Simulation summary

Within r2SCAN+SOC, Cu2ZnGaTe4 (Ama2, no. 40) (remark: doubtful: it includes the strain energy of another functional's geometry) is found to have an energy relative to the I-42m order of 7.228 meV/atom.